Calculated properties

DFT-r2SCAN gives Ag₂As₂Ba (No. 123) a heat of formation of -0.54 eV per atom.
DFT-r2SCAN predicts that BaCaCuGe₂Si (No. 69) has a heat of formation of -0.56 eV per atom.
r2SCAN+U gives CoLa₂O₆Zn (No. 148) a heat of formation of -2.59 eV per atom.
PET-OMat-S (machine-learned potential) gives CuIn₂Ni₅ (No. 166) a heat of formation of -0.04 eV per atom.
PET-OMat-S (machine-learned potential) gives CrFe₅Ir₂N₂ (No. 139) a heat of formation of -0.08 eV per atom.
r2SCAN+rVV10 predicts that AuP₅Sb₄ (No. 3) has a heat of formation of 0.01 eV per atom.
DFT-r2SCAN gives NbNi₂Ru (No. 123) a heat of formation of -0.26 eV per atom.
DFT-PBEsol predicts that V₃C₂H (No. 166) has a heat of formation of -0.53 eV per atom.
r2SCAN+rVV10 predicts that Er₂O₁₃Te₅ (No. 2) has a heat of formation of -1.94 eV per atom.
DFT-PBEsol gives Bi₂Se₂Te (No. 71) a heat of formation of -0.23 eV per atom. As measured, Bi2Se2Te (R-3m) has a formation enthalpy of -128 kJ/mol.
r2SCAN+rVV10 predicts that CsPaPo₃ (No. 221) has a heat of formation of -0.84 eV per atom.
DFT-r2SCAN predicts that ScP3O9 (Cc) has a heat of formation of -2.68 eV per atom.
DFT-HSE06 predicts that InIr₂O₇Y (No. 74) has a heat of formation of -1.62 eV per atom.
optB88-vdW gives Cd2Zn2S3Se (Cmm2) a heat of formation of -0.87 eV per atom.
DFT-r2SCAN gives Al₃B₂ (No. 143) a heat of formation of 0.01 eV per atom.
DFT (LDA) predicts that GaRu₂Y₃ (No. 123) (remark: doubtful: it includes the strain energy of another functional's geometry) has a heat of formation of -0.42 eV per atom.
DFT-HSE06 predicts that Ge₂Si₂TaW (No. 65) (remark: doubtful: it includes the strain energy of another functional's geometry) has a heat of formation of -0.22 eV per atom.
DFT-PBEsol predicts that Sr2NiAgSi6 (Amm2) has a heat of formation of -0.42 eV per atom.
DFT-r2SCAN predicts that LaInPO (R-3m) has a heat of formation of -2.05 eV per atom.
DFT-r2SCAN gives N₅NaOSr₂Ti₃ (No. 129) a heat of formation of -1.76 eV per atom.
DFT-r2SCAN predicts that As₂CuInSe₆ (No. 159) has a heat of formation of -0.21 eV per atom.
r2SCAN+rVV10 predicts that AlBiCdTe (No. 160) has a heat of formation of -0.05 eV per atom.
DFT-HSE06 gives Ag₂AuIn (No. 123) a heat of formation of -0.13 eV per atom.
rev-vdW-DF2 predicts that ordered SnCdSe₀.₅S₀.₅Te (No. 6) has a heat of formation of -0.39 eV per atom.
r2SCAN+rVV10 predicts that Bi₅La₈Sn (No. 82) has a heat of formation of -1.10 eV per atom.
DFT-PBEsol gives HKP (No. 1) a heat of formation of -0.31 eV per atom.
MACE-MPA-0+D3(BJ) (machine-learned potential) predicts that a two-dimensional (2D) nanosheet of S₅Ti (No. 63) (thickness 1 layer) has a heat of formation of -0.61 eV per atom.
r2SCAN+rVV10 gives Ca₆Se₈Zr (No. 225) a heat of formation of -2.17 eV per atom.
DFT-r2SCAN gives MnSSeZn (No. 160) a heat of formation of -0.97 eV per atom.
DFT-r2SCAN predicts that Ag₄Au₄Sn (No. 139) has a heat of formation of -0.05 eV per atom.
RPA@r2SCAN predicts that Al₂C (No. 194) has a heat of formation of -0.16 eV per atom.
r2SCAN+D3(BJ)-ATM gives Cl₅H₂In (No. 1) a heat of formation of -0.94 eV per atom.